Simulation summary

| crystal | space group | theory | result | experiment |
|---|---|---|---|---|
| LiNbO3-type MgTiO3 | R3c | Boltzmann equation in r2SCAN | share of the lattice thermal conductivity that is tunnelling between modes at 300 K by the Boltzmann equation in r2SCAN 4 %; mean lattice thermal conductivity in r2SCAN at 300 K 12.6 W/(m K); ratio of the best direction's lattice thermal conductivity to the worst's at 300 K by the Boltzmann equation in r2SCAN 1.04; lattice thermal conductivity in its worst direction at 300 K by the Boltzmann equation in r2SCAN 12.19 W/(m K); mean width of the phonons, as a share of their frequency, at 300 K by the Boltzmann equation in r2SCAN 1.3 % | MgTiO3 (R-3): thermal conductivity 6.7 W/(m K) (ceramic, 298 K, 1.7% porosity) |
| tetragonal thorium nitride chloride | P4/nmm | r2SCAN meta-GGA | share of the lattice thermal conductivity that is tunnelling between modes at 300 K by the Boltzmann equation in r2SCAN 2 %; ratio of the best direction's lattice thermal conductivity to the worst's at 300 K by the Boltzmann equation in r2SCAN 6.01; lattice thermal conductivity in its worst direction at 300 K by the Boltzmann equation in r2SCAN 1.83 W/(m K); mean width of the phonons, as a share of their frequency, at 300 K by the Boltzmann equation in r2SCAN 1.6 %; lattice thermal conductivity in its best direction at 300 K by the Boltzmann equation in r2SCAN 11.01 W/(m K); free path beyond which half of the heat is carried at 300 K by the Boltzmann equation in r2SCAN 14.8 nm | - |
| monoclinic Li₄TiGeO₆ | C2/c | Boltzmann equation in r2SCAN | share of the lattice thermal conductivity that is tunnelling between modes at 300 K by the Boltzmann equation in r2SCAN 19 %; mean lattice thermal conductivity in r2SCAN at 300 K 4.2 W/(m K); ratio of the best direction's lattice thermal conductivity to the worst's at 300 K by the Boltzmann equation in r2SCAN 1.79; lattice thermal conductivity in its worst direction at 300 K by the Boltzmann equation in r2SCAN 2.83 W/(m K); mean width of the phonons, as a share of their frequency, at 300 K by the Boltzmann equation in r2SCAN 4.2 % | - |
| orthorhombic cadmium metastannate | - | r2SCAN meta-GGA | share of the lattice thermal conductivity that is tunnelling between modes at 300 K by the Boltzmann equation in r2SCAN 12 %; ratio of the best direction's lattice thermal conductivity to the worst's at 300 K by the Boltzmann equation in r2SCAN 1.10; lattice thermal conductivity in its worst direction at 300 K by the Boltzmann equation in r2SCAN 3.96 W/(m K); mean width of the phonons, as a share of their frequency, in r2SCAN at 300 K 3.3 %; lattice thermal conductivity in its best direction at 300 K by the Boltzmann equation in r2SCAN 4.38 W/(m K); free path beyond which half of the heat is carried at 300 K by the Boltzmann equation in r2SCAN 34.1 nm | - |
| marcasite-type osmium diphosphide | Pnnm | r2SCAN meta-GGA | share of the lattice thermal conductivity that is tunnelling between modes at 300 K by the Boltzmann equation in r2SCAN 0.0 %; ratio of the lattice thermal conductivity in r2SCAN at 300 K in the best direction to that in the worst 1.1; lattice thermal conductivity in r2SCAN at 300 K in the worst direction 37.71 W/(m K); mean width of the phonons, as a share of their frequency, in r2SCAN at 300 K 0.5 %; lattice thermal conductivity in its best direction at 300 K by the Boltzmann equation in r2SCAN 40.40 W/(m K); free path beyond which half of the heat is carried at 300 K by the Boltzmann equation in r2SCAN 172.7 nm | - |
| dilithium tungstate(II) | - | Boltzmann equation in r2SCAN | share of the lattice thermal conductivity that is tunnelling between modes at 300 K by the Boltzmann equation in r2SCAN 21 %; mean width of the phonons, as a share of their frequency, at 300 K by the Boltzmann equation in r2SCAN 3.0 % | - |
| monoclinic Tb₃ONSe₂ | C2/m | Boltzmann equation in r2SCAN | share of the lattice thermal conductivity that is tunnelling between modes at 300 K by the Boltzmann equation in r2SCAN 3 %; mean lattice thermal conductivity at 300 K by the Boltzmann equation in r2SCAN 4.47 W/(m K); ratio of the lattice thermal conductivity in r2SCAN at 300 K in the best direction to that in the worst 2.1; lattice thermal conductivity in r2SCAN at 300 K in the worst direction 3.16 W/(m K); mean width of the phonons, as a share of their frequency, in r2SCAN at 300 K 1.0 % | - |